First-principles data

trigonal cesium potassium lead fluoride CsKPbF6 (P3m1), (0001) in-plane biaxial strain of -3%, no out-of-plane cell relaxation | HSE06+BSE | ground-state direct-exciton binding energy 2.617 eV | lowest dipole-allowed exciton energy 3.547 eV | BSE refractive index at 589 nm 1.671
Rb3Sr(BO3)2 (P-3m1) | DFT (r2SCAN) | fraction of daylight transmitted by a 10-nm-thick film 99 % | hyperbolic bandwidth 0.13 eV | interband ε_2 averaged over 800–2500 nm 1.0
orthorhombic barium yttrium telluride BaY2Te4 (Pnma), N(Te) center, Wyckoff 4c, x = 0.09, y = 0.25, z = 0.58, in the chemical potential limit that most favors the defect | r2SCAN+rVV10 with HSE06 band edges | formation energy E_f of the defect with charge 0 for a Fermi level at the top of the valence band 2.14 eV | formation energy E_f of the defect with charge -1 for a Fermi level at the top of the valence band 2.17 eV
rhombohedral nickel gold sulfide NiAuS2 (R-3m) | DFT (r2SCAN) | N(E_F) including spin-orbit coupling 0.40 per eV per atom
monoclinic strontium calcium tin oxide Sr3CaSn4O12 (Pm), at a temperature of 300 K | DFT (r2SCAN) | κ_lat (a axis) 4.6 W m-1 K-1 | b-direction phonon thermal conductivity k_ph 4.4 W m-1 K-1 | LTC along the c-axis 4.5 W m-1 K-1
diamond cubic Si (Fd-3m), B on Si's site next to interstitial Mn | DFT (r2SCAN) | E_b (positive if bound) for B(Si)^{-} + Mn(i)^{2+} → (B(Si)-Mn(i))^{+} 0.97 eV | E_b (positive if bound) for B(Si)^{-} + Mn(i)^{+} → (B(Si)-Mn(i))^{0} 0.64 eV
Ta3TiC2Sn2 (P3m1) | DFT (PBEsol) (remark: without LO-TO splitting) | top zone-centre optical mode 680 1/cm
monoclinic Zn2Si2As3P (C2) | DFT (r2SCAN) (remark: signs depend on the cell's orientation) | Pockels coefficient r52 1.51 pm/V | Pockels coefficient r22 -0.04 pm/V
hexagonal Nb2SiC (P6_3/mmc) | DFT (r2SCAN) | E_form -0.61 eV atom⁻¹
Hf2ZrCu9 (R-3m) | DFT (r2SCAN) | Zr-site μ_spin magnitude (incl. SOC) 0.25 μ_B | spin contribution to the total magnetic moment with SOC 0.84 μB per formula unit
Sc2(CO3)3 (I213) | DFT (r2SCAN) | pressure derivative of the band gap 88.2 meV/GPa | theoretical slope of E_g versus the natural logarithm of volume -7.34 eV | theoretical volume deformation potential of the minimum direct band gap -7.58 eV | incompressibility K 83.2 GPa
rhombohedral thallium platinum neptunium oxide Tl2PtNp3O12 (R-3m) | DFT (r2SCAN) | net spin moment 0.06 μB/atom
monoclinic LiN3 (lithium azide) (C2/m) | SevenNet-l3i5 (machine-learned potential) | volume 11.5 Å³ per atom
monoclinic SO3 (sulfur(VI) oxide) (P2_1/c), Sb(S) center, substitution level 1/8 | optB86b-vdW | net spin magnetisation per cell 0.999 μ_B | largest local magnetic moment (spin contribution) 0.565 μ_B
trigonal lithium terbium copper phosphide LiTbCu2P2 (P-3m1) | DFT (r2SCAN) | energy below which phonons contribute half of the electrical resistivity at 77 K 12 meV
trigonal cesium silver indium bromide CsAgIn2Br8 (P-3) | r2SCAN+rVV10 | convex hull distance ΔE_hull 30 meV atom⁻¹ | cohesive energy (E_coh) 2.85 eV atom⁻¹ | density 4.57 g cm⁻³
C24H16CoN10Se2 (P-1) | r2SCAN+rVV10 | E_form 0.09 eV atom⁻¹
ZrMnNi4 (F-43m) | DFT (r2SCAN) | volume 12.8 Å³ per atom
monoclinic rubidium potassium rhenium oxide Rb3K2ReO6 (C2/m) | DFT (r2SCAN) | convex hull distance ΔE_hull 0.0 meV atom⁻¹ | cohesive energy (E_coh) 4.18 eV atom⁻¹ | density 4.82 g cm⁻³ | formation energy with SOC -1.800 eV atom⁻¹
TiRh3Zn2 (P4/mmm) | DFT (r2SCAN) | ħω_p (intraband, unscreened) 3.97 eV | lowest unscreened intraband plasma energy over electric-field directions 3.87 eV | energy of the lowest-lying plasmon 13.08 eV | total solar absorptance of an opaque surface 44 % | fraction of daylight transmitted by a 10-nm-thick film 24 % | hyperbolic bandwidth 0.00 eV
quadruple perovskite YCu3Cr4O12 | r2SCAN+U | theoretical direct band gap 0.72 eV
monoclinic La8RuIr2Pd intermetallic (P2/m) | DFT (r2SCAN) | E_form -0.54 eV atom⁻¹
monoclinic Pb2CdO2Br2 (C2/m), at a temperature of 600 K | r2SCAN+rVV10 | size of cubic forces relative to harmonic forces in per cent for classical thermal motion 28 | 100 × τ_4ph⁻¹/τ_total⁻¹ for heat-carrying modes 21 | percent of lattice heat conduction due to interband phonon tunneling 15
monoclinic La2Mn2C2N (C2/m) | DFT (r2SCAN) | volume 14.5 Å³ per atom
Pd6AuIn (P-6m2) | DFT (r2SCAN) | Re(ε) at 633 nm -8.4 | ε″(633 nm) 17
hexagonal LaSiO3F (P-62c) | DFT (r2SCAN) (remark: signs depend on the cell's orientation) | piezoelectric constant e11 -0.65 C/m²
orthorhombic BaCuGa2 intermetallic (Cmcm) | PET-OMAD-S (machine-learned potential) | volume 22.1 Å³ per atom
tetragonal Co8Al intermetallic (I4/mmm) | DFT (r2SCAN) | maximum atomic magnetic moment μ_max 1.84 μ_B | net magnetization 1.61 T | abs((N_↑ − N_↓)/(N_↑ + N_↓)) at E_F 50 % | min(E_non-FM) − E_FM 191 meV per magnetic atom
YMgRhPd (F-43m) | DFT (r2SCAN) | volume 18.1 Å³ per atom
tetragonal AgRu2 intermetallic (I4/mcm) | DFT (PBEsol) | DOS within ~0.2 eV of E_F 1.228 states/eV per atom | ħω_p (directional average) 3.359 eV | in-plane Drude plasma frequency 3.300 eV | intraband plasma energy for polarisation parallel to the c axis 3.473 eV | orientation-averaged ρλ product 10.96 10⁻¹⁶ Ω m² | product of resistivity and electron mean free path in the ab plane 10.75 10⁻¹⁶ Ω m²
monoclinic SnSO4 (tin(II) sulfate) (P2_1/c) | DFT (r2SCAN) | electron band mass 0.95 m_0
hexagonal LaNi2Cu3 intermetallic (P6/mmm) | DFT (r2SCAN) | minimum Ni–Cu interatomic distance 2.49 Å | minimum La–Ni interatomic distance 2.89 Å